First-principles data

| Formula | Space group | Functional | Result |
|---|---|---|---|
| intermetallic Ba5Ca2 | I4/mmm, tetragonal | r2SCAN | volume of the unit cell 831.2 Å³; number of atoms in the cell 14 |
| In4 S1 Se2 Te1 | Pm, monoclinic | r2SCAN+D3(BJ) | volume of the unit cell 245.6 Å³; number of formula units Z 1; volume per atom 30.70 Å³ |
| NaCuSe (sodium copper selenide) | P63/mmc, hexagonal | HSE06 | volume of the unit cell 122.1 Å³; number of atoms in the cell 6; volume per atom 20.35 Å³ |
| Br2 I4 Rb2 Th1 | C2/m, monoclinic | r2SCAN+rVV10 | volume of the unit cell (18 atoms) 766.1 Å³ |
| intermetallic Sc3Ir2Ga | P4/mmm, tetragonal | PBEsol | volume of the unit cell 100.9 Å³; number of formula units Z 1 |
| Mn2 O8 Si3 | P-1, triclinic | r2SCAN | volume of the unit cell 337.0 Å³; number of formula units Z 2 |
| CaPtN | P42/mmc | HSE06 | volume of the unit cell 101.4 Å³; number of atoms in the cell 6 |
| Al3 Cl3 I12 La2 | R3, rhombohedral | r2SCAN | volume of the unit cell (hexagonal axes) 3847 Å³; number of atoms in the cell 60; volume per atom 64.11 Å³ |